{"compound": "La3Ga3Al2SnO14", "space_group": "P321", "method": "r2SCAN", "number of 5p electrons per tin atom in filled states": 0.9, "occupied Sn 5p band center relative to the valence band maximum [eV]": -3.17, "number of 2p electrons per oxygen atom in filled states": 5.0, "occupied O 2p band center relative to the valence band maximum [eV]": -1.70}
{"compound": "La2SeCl2", "space_group": "R-3m", "method": "r2SCAN+rVV10", "number of 5d electrons per lanthanum atom in filled states": 1.9, "La 5d-band center vs. E_F (occupied states) [eV]": -3.47, "number of 4f electrons per lanthanum atom in filled states": 0.2, "La 4f-band center vs. E_F (occupied states) [eV]": -2.65, "number of 4p electrons per selenium atom in filled states": 4.3, "Se 4p-band center vs. E_F (occupied states) [eV]": -4.65}
{"compound": "La3Ni2Cu2Ge2Si2", "space_group": "Immm", "method": "r2SCAN", "number of 5d electrons per lanthanum atom in filled states": 2.2, "La 5d-band center vs. E_F (occupied states) [eV]": -2.46, "number of 4f electrons per lanthanum atom in filled states": 0.2, "La 4f-band center vs. E_F (occupied states) [eV]": -1.59, "number of 3d electrons per nickel atom in filled states": 8.9, "Ni 3d-band center vs. E_F (occupied states) [eV]": -1.69}
{"compound": "YAgSn2", "space_group": "P4/mmm", "method": "r2SCAN", "number of 5p electrons per tin atom in filled states": 2.7, "Sn 5p-band center vs. E_F (occupied states) [eV]": -2.95}
{"compound": "Zr2Ir5Ga", "space_group": "Pbam", "method": "r2SCAN", "number of 4p electrons per gallium atom in filled states": 2.4, "Ga 4p-band center vs. E_F (occupied states) [eV]": -3.93}
{"compound": "Mn2ZrWO8", "space_group": "Cmmm", "method": "r2SCAN+U", "number of 2p electrons per oxygen atom in filled states": 4.9, "occupied O 2p band center relative to the valence band maximum [eV]": -3.35}
{"compound": "Sr2AgZn3", "space_group": "Fmmm", "method": "r2SCAN", "number of 4d electrons per silver atom in filled states": 9.9, "Ag 4d-band center vs. E_F (occupied states) [eV]": -5.06, "number of 3d electrons per zinc atom in filled states": 10, "Zn 3d-band center vs. E_F (occupied states) [eV]": -7.39}
{"compound": "Sc5TaCo6", "space_group": "Immm", "method": "r2SCAN", "number of 3d electrons per scandium atom in filled states": 2.0, "Sc 3d-band center vs. E_F (occupied states) [eV]": -1.85, "number of 5d electrons per tantalum atom in filled states": 4.1, "Ta 5d-band center vs. E_F (occupied states) [eV]": -2.56, "number of 3d electrons per cobalt atom in filled states": 7.9, "Co 3d-band center vs. E_F (occupied states) [eV]": -1.87}